Task: estimate the r2SCAN+rVV10 result for CuGa2Te4 (P-42m, no. 111).
Answer: C_abs/V of a small sphere in water (400–700 nm) 5.7 μm²/μm³ and C_abs/V of a small sphere in water (700–1350 nm) 11 μm²/μm³

Q: What does r2SCAN give for GeSe3Zn (P2221, no. 17)?
A: The formation enthalpy is -0.52 eV/atom.

Q: What does PBEsol+DMFT give for Hf3Nb3Pt2 (Pmm2, no. 25) (-1.5% uniaxial strain parallel to [010])?
A: The calculated bandgap energy is 0.00 eV.

Task: estimate the r2SCAN shifted to the HSE06 gap+SOC result for LiAgPb2F6 (R-3).
Answer: photon energy hν at the 1 per micron onset of direct absorption 4.91 eV, calculated absorption edge offset above Eg 0.21 eV, photon energy hν at the 10 per micron onset of direct absorption 5.75 eV, direct-transition absorption coefficient α(589 nm) 0.00 per μm and ideal solar cell efficiency for a 0.5 μm thick absorber with direct absorption only 0.0 %

Task: estimate the r2SCAN+U result for AlO3V (P-1, no. 2).
Answer: formation enthalpy -2.93 eV/atom

Task: estimate the HSE06+SOC result for conduction electrons in I3PbTl (Cmcm, no. 63).
Answer: maximum S²σ/τ at 300 K 6.8 ×10¹⁰ W/(m K² s), maximum S²σ/τ at 600 K 14 ×10¹⁰ W/(m K² s) and maximum S²σ/τ at 900 K 21 ×10¹⁰ W/(m K² s)

Q: What does r2SCAN+rVV10 give for Na3Pa2Te6Zr (C2/m, no. 12)?
A: The occupied Te 5s band centre relative to EF is -11.68 eV, the number of electrons in occupied 5p states per Te atom is 4.6 and the occupied Te 5p band centre relative to EF is -3.32 eV.

Q: What does r2SCAN+rVV10 and r2SCAN give for Pb7SnTe8 (Fm-3m, no. 225)?
A: The average energy of the polar longitudinal-optic modes is 14 meV.